According to HSE, CdBi2Te2Se2 in C2 (on the lattice of CdIn2Te2Se2) (remark: without LO-TO splitting) has a highest phonon wavenumber at q = 0 (without LO–TO splitting) of 166 cm^-1. According to r²SCAN, ordered Mg0.25Zn0.75Se0.75Te0.25 in P3m1 (remark: without LO-TO splitting) has a highest phonon wavenumber at q = 0 (without LO–TO splitting) of 306 cm^-1. According to LDA, YCuOTe in P4/nmm (remark: without LO-TO splitting) has a highest phonon wavenumber at q = 0 (without LO–TO splitting) of 503 cm^-1. According to r2SCANh, RaTi6O13 in P-1 (remark: without LO-TO splitting) has a highest phonon wavenumber at q = 0 (without LO–TO splitting) of 866 cm^-1.